Compound	Symmetry	Functional	Bulk modulus K [GPa]
Al₂RhTi₃N	Fd3̄m	r2SCAN	185